First-principles data

| crystal | space group | method | remark | result |
|---|---|---|---|---|
| orthorhombic Ca2MgBiSb | #36 | r²SCAN shifted to the HSE06 gap + SOC | - | computed absorption onset energy minus bandgap 0.95 eV; direct absorption onset at α = 10 μm⁻¹ 2.04 eV; absorption coefficient at 589 nm from direct transitions 12 per μm; ideal PCE at 0.5 μm absorber thickness (direct transitions only) 5.2 % |
| monoclinic ordered HgS0.25Se0.5Te0.25 | #10 | PET-MAD-S 1.6 (machine-learned potential) | without LO-TO splitting | highest optical phonon frequency at Γ 172 1/cm |